First-principles data

Mo3PN4 (Pnma) / r²SCAN+rVV10 / net spin moment 0.00 μB per atom
Sc2Pt8Bi (P4/mmm) / OFR2 / V/N 17.0 Å3/atom
Al2Se3 (aluminum selenide) (P3m1) / r²SCAN+rVV10 shifted to the HSE06 gap / static refractive index n(0) 2.52 / high-frequency dielectric constant ε∞ 6.37 / index of refraction at 589 nm 2.67 / long-wavelength Δn 0.071 / birefringence at 589 nm 0.105 / direct absorption onset at α = 1 μm⁻¹ 3.04 eV
La4Ce3YN8 (R-3m) / r2SCAN / saturation magnetization 0.068 T / degree of spin polarisation at the Fermi energy 62 %
alpha-nickel molybdate, platinum incorporated on the nickel sublattice (Pt_Ni) (site 2 of 2), 1 in every 4 substituted / PBEsol+DMFT / highest long-lived on-site d-electron moment in the paramagnetic (PM) phase 1.850 Bohr magnetons / maximum equal-time d-shell moment 1.899 Bohr magnetons
BaCdPuO5 (C2/c) / r2SCAN / CBM effective mass 10.00 m₀
La2Au2Zn15 (R-3m) / r2SCAN / Fermi-level DOS including spin-orbit effects 0.34 per eV per atom
MgScPdNi (F-43m) / PBEsol / lowest zone-centre optic mode frequency (negative when imaginary) 116.0 1/cm / λe-ph 0.342 / electron mean free path λ (300 K) 7.940 nm